DFT results

- Sn6S2SeTe3(010) slab (#12), film 12.9 angstroms in thickness: HSE surface ionization energy 4.68 eV
- PbSe(111) slab (#63), PbSe termination above PbSe, from the bulk band edges: r²SCAN+rVV10 surface ionization energy 4.92 eV